Calculated properties

Calculations on ScNi2Si2 [I4/mmm] with DFT (LDA) yield an average DOS within approximately ±0.2 eV of the Fermi level of 0.691 states/eV per atom.
Calculations on NiB [Cmcm] (+2% biaxial strain in the (001) plane) with DFT-PBEsol yield an average DOS within approximately ±0.2 eV of the Fermi level of 0.296 states/eV per atom, an average Fermi velocity of 4.402 10⁵ m/s, a free-carrier plasma energy averaged over all directions of 4.842 eV, a ρ × λ (directional average) of 11.02 10⁻¹⁶ Ω m², a strain energy per atom of 8.500 meV/atom and an avg. in-plane stress (+ = tension) of 8.460 GPa.
Calculations on tetragonal Ge2SiC [P-4m2] (uniaxial strain ε = -1% along [001]) with DFT (r2SCAN) yield an average DOS within approximately ±0.2 eV of the Fermi level of 0.040 states/eV per atom, a strain energy per atom of 0.998 meV/atom and a uniaxial tensile stress (negative in compression) of -1.852 GPa.
Calculations on hexagonal AuBaP [P63/mmc] with DFT (LDA) yield an average DOS within approximately ±0.2 eV of the Fermi level of 0.169 states/eV per atom.
With DFT (r2SCAN), we obtain for cubic TlLa3 [Pm-3m] (+1.2% biaxial strain parallel to (001)) an average DOS within approximately ±0.2 eV of the Fermi level of 1.319 states/eV per atom, an average Fermi velocity of 2.854 10⁵ m/s, a strain energy per atom of 1.076 meV/atom and an avg. in-plane stress (+ = tension) of 0.565 GPa.
Calculations on C15 Zn2Zr (under uniaxial strain of -3% in the [001] direction, other dimensions fixed) with DFT-PBEsol yield an average DOS within approximately ±0.2 eV of the Fermi level of 1.194 states/eV per atom, a free-carrier plasma energy averaged over all directions of 3.883 eV, an in-plane Drude plasma frequency of 3.887 eV, a Drude plasma energy ħω_p along the c axis of 3.874 eV, a ρ × λ (directional average) of 9.603 10⁻¹⁶ Ω m² and an in-plane ρ0 × λ (⊥ c) of 9.464 10⁻¹⁶ Ω m².
Calculations on cubic Al3Ag [Pm-3m] with DFT (LDA) yield an average DOS within approximately ±0.2 eV of the Fermi level of 0.338 states/eV per atom and an average Fermi velocity of 12.93 10⁵ m/s.
Calculations on NaZn3 [Pm-3m] with PBE+D3(BJ) (remark: doubtful) yield an average DOS within approximately ±0.2 eV of the Fermi level of 0.319 states/eV per atom and an average Fermi velocity of 11.69 10⁵ m/s.
Calculations on trigonal Ga2Ni [P-3m1] (at the lattice parameters of NiAl2) with DFT-PBEsol yield an average DOS within approximately ±0.2 eV of the Fermi level of 0.406 states/eV per atom.
With DFT-PBE, we obtain for fluorite-type ScH2 [Fm-3m] an average DOS within approximately ±0.2 eV of the Fermi level of 0.242 states/eV per atom and an average Fermi velocity of 5.479 10⁵ m/s.
Calculations on B2 AgMg (+1.5% biaxial strain parallel to (001)) with DFT (LDA) yield an average DOS within approximately ±0.2 eV of the Fermi level of 0.264 states/eV per atom, an average Fermi velocity of 12.94 10⁵ m/s and a strain energy per atom of 1.409 meV/atom.
Calculations on gamma-AlTi (under uniaxial strain of +2% in the [110] direction, other dimensions fixed) with RPBE yield an average DOS within approximately ±0.2 eV of the Fermi level of 0.934 states/eV per atom, an average Fermi velocity of 3.612 10⁵ m/s, a free-carrier plasma energy averaged over all directions of 4.702 eV, a ρ × λ (directional average) of 9.122 10⁻¹⁶ Ω m², a strain energy per atom of 3.154 meV/atom and a uniaxial tensile stress (negative in compression) of 3.295 GPa.